compound	space group	method	result	observed
Ba2Ag4AuZn3	P-4m2, tetragonal	r2SCAN	bandgap calculated with spin–orbit coupling (SOC) 0.00 eV	-
Cu3(P2O7)2	P2_1/c, monoclinic	r2SCAN	average volume per atom 12 A^3/atom	-
La11V12O36	P1	HSE06	highest V on-site moment magnitude within atom-centered spheres 1.49 Bohr magnetons	-
cadmium(II) bromide	Fm-3m, cubic	PBEsol	heat of formation -0.7 eV/atom	CdBr2 (R-3m): formation enthalpy -316.2 kJ/mol (298 K)